r²SCAN gives Ba$_{6}$Sr$_{8}$Ni (space group No. 148) a maximum integrated spin magnetization within an atomic sphere of 0.29 Bohr magnetons.

r²SCAN+rVV10 predicts that KOsH2Br8 (space group P-1) has a maximum integrated spin magnetization within an atomic sphere of 1.66 Bohr magnetons.

r²SCAN+U predicts that Sr$_{2}$YAgCu$_{2}$O$_{7}$ (space group No. 46) has a maximum integrated spin magnetization within an atomic sphere of 0.56 Bohr magnetons, a mean spin-splitting energy over the uppermost 1 eV of the occupied bands of 0.007 eV, an average spin splitting in the lowest 1 eV of unoccupied states of 0.002 eV and an energy by which the best altermagnetic configuration is favored over the best non-altermagnetic one of -1.1 meV per magnetic atom.

r²SCAN gives Na$_{2}$Mn(NH$_{2}$)$_{4}$ (space group No. 14) a maximum integrated spin magnetization within an atomic sphere of 3.97 Bohr magnetons and an energy by which the best altermagnetic configuration is favored over the best non-altermagnetic one of -2.5 meV per magnetic atom.

r²SCAN+U predicts that KPu$_{2}$F$_{11}$ (space group No. 72) has a maximum integrated spin magnetization within an atomic sphere of 2.65 Bohr magnetons and an energy by which the best altermagnetic configuration is favored over the best non-altermagnetic one of -2.1 meV per magnetic atom.

r²SCAN+rVV10 predicts that CaIrF$_{6}$ (space group No. 12) has a maximum integrated spin magnetization within an atomic sphere of 0.50 Bohr magnetons.

r²SCAN gives BaMnN$_{2}$ (space group No. 64) a maximum integrated spin magnetization within an atomic sphere of 1.93 Bohr magnetons and an energy by which the best altermagnetic configuration is favored over the best non-altermagnetic one of -171 meV per magnetic atom.

r²SCAN+rVV10 predicts that Cs3La2NpSe6 (space group C2/m) has a maximum integrated spin magnetization within an atomic sphere of 3.75 Bohr magnetons.

r²SCAN+U predicts that AgFe$_{3}$(CO$_{3}$)$_{4}$ (space group No. 155) has a maximum integrated spin magnetization within an atomic sphere of 3.68 Bohr magnetons.

r²SCAN+U gives BaYFe4O7 (space group C2) a maximum integrated spin magnetization within an atomic sphere of 3.54 Bohr magnetons and an energy by which the best altermagnetic configuration is favored over the best non-altermagnetic one of -126 meV per magnetic atom.

r²SCAN gives Ce$_{3}$Rh$_{2}$ (space group No. 148) a maximum integrated spin magnetization within an atomic sphere of 0.90 Bohr magnetons.

r²SCAN gives Y$_{8}$Co$_{5}$ (space group No. 14) a maximum integrated spin magnetization within an atomic sphere of 1.47 Bohr magnetons, a mean spin-splitting energy over the uppermost 1 eV of the occupied bands of 0.015 eV and an average spin splitting in the lowest 1 eV of unoccupied states of 0.015 eV.